Ba2Sr2Bi2O (I4/mmm) / r2SCAN+rVV10 / Pugh's ratio B/G 1.55 / P-wave velocity VP 3.47 km/s / shear-wave speed cs 2.04 km/s / mean sound velocity vm 2.26 km/s / T_Debye 209 K / minimum lattice thermal conductivity κ_min 0.40 W m-1 K-1
SrLaAl3O7 (Cmm2) / HSE06 / calculated smallest direct gap 6.27 eV / calculated band-gap energy (incl. SOC) 6.09 eV
yttrium magnesium iridium silicide Y4MgIrSi2 (I4/mcm), (110)-oriented surface / r2SCAN / surface energy 1.13 J/m^2
barium palladium tin silicide BaPdSnSi2 (I4mm) / r2SCAN / optical dielectric constant (real part, 633 nm) 4.0 / Im(ε) at 633 nm 16
Sc4RhAu2Zn intermetallic (R-3m) / r2SCAN / number of 3d electrons per scandium atom in filled states 1.9 / occupied Sc 3d band center relative to the Fermi level -2.25 eV / number of 4d electrons per rhodium atom in filled states 8.5 / occupied Rh 4d band center relative to the Fermi level -2.60 eV / number of 5d electrons per gold atom in filled states 9.6 / occupied Au 5d band center relative to the Fermi level -5.34 eV
HoAl3(BO3)4 (R32), N on O's site, site 9e at 0.59 0 0.5, in the growth that favours it most / r2SCAN with HSE06 band edges (remark: further charges may be stable) / defect formation energy of the 0 charge state for EF at the valence band edge 2.89 eV / defect formation energy of the -1 charge state for EF at the valence band edge 5.79 eV
yttrium germanide YGe3 (Cmcm), uniaxial strain ε = +2% along [010] / PBEsol / min. optical phonon freq. at Γ (imag. as negative) 60.92 cm⁻¹
TiWPtAl3 intermetallic (Amm2), uniaxial strain ε = -2% along [010] / r2SCAN+SOC / density of states within about 0.2 eV of the Fermi energy 0.289 states/eV per atom / elastic strain energy 2.495 meV atom⁻¹ / uniaxial stress (tension positive) -2.772 GPa
hexagonal Ti2AlN(0001) grown on trigonal CaZn2P2(0001) / r2SCAN+rVV10 (remark: this method failed a lab check: work of separation) / work of separation per unit area 2.70 J/m^2
KLiYF5 (P21/c) / r2SCAN / average QTAIM charge of K 0.90 e / average QTAIM charge of Li 0.91 e / average QTAIM charge of Y 2.40 e / average QTAIM charge of F -0.84 e
nickel niobium oxide NiNbO4 (C2/m), (001)-oriented surface, 6.1 Å thick layer / PBEsol / magnetic moment 0.19 μB/atom
C19H11NO3 (P-1) / r2SCAN+rVV10 / E_hull 221 meV atom⁻¹ / cohesive energy Ec 5.58 eV per atom / ρ 1.55 g cm⁻³
ZrTa3Co2 (Fmm2) / r2SCAN / shear modulus of elasticity 58.4 GPa / E 160 GPa / Poisson's ratio ν 0.37 / ρ 13.1 g cm⁻³ / hydrostatic bulk modulus 204 GPa / universal anisotropy index (5G_V/GR + KV/KR − 6) 0.56
Nb6AlSn intermetallic (Pm-3), (100)-oriented surface / PBEsol / surface energy 2.18 J/m^2
lanthanum titanium iridium germanide La2TiIr3Ge4 (P-4m2) / r2SCAN / σ_abs/V for a small spherical nanoparticle in water at λ = 400–700 nm 18 μm²/μm³ / σ_abs/V for a small spherical nanoparticle in water at λ = 700–1350 nm 6.2 μm²/μm³
YRh2Ge (I4/mmm) / r2SCAN / plasma frequency 4.79 eV / Fermi-surface rms average of vF 7.35 ×10⁵ m/s / resistivity–mean free path product (ρλ) 16.1 ×10⁻¹⁶ Ω m² / lowest plasma frequency ωp 2.34 eV / maximum plasma frequency 7.61 eV / product of bulk resistivity and mean free path (ρ0λ) along the optimal axis 6.43 ×10⁻¹⁶ Ω m²